r2SCAN+U run on NiO8P2Sn (P2_1/m) finished: sizes of spin moments (with spin-orbit coupling, Ni) = 1.72 μB
r2SCAN+rVV10 run on amorphous TaAlZrOx (Ta:Al:Zr = 68:16:16) (remark: a learned potential made the glass) finished: electronic dielectric constant = 4.19, static dielectric constant = 17.8
r2SCAN run on SiO2 (Cc) (remark: signs depend on the cell's orientation) finished: piezoelectric stress coefficient (e11) = 0.10 C/m², piezoelectric stress coefficient (e12) = -0.13 C/m², piezoelectric stress coefficient (e13) = -0.03 C/m², piezoelectric stress coefficient (e15) = 0.07 C/m², piezoelectric stress coefficient (e24) = -0.06 C/m², piezoelectric stress coefficient (e26) = -0.13 C/m²
r2SCAN shifted to the HSE06 gap run on HoP3Zn3 (P6_3/mmc) (remark: 4f levels left out) finished: calculated onset above band gap = 1.32 eV, onset of direct absorption at 10 per μm = 2.40 eV, direct absorption at 589 nm = 0.83 per μm, efficiency of an ideal solar cell 0.5 μm thick by direct absorption = 5.4 %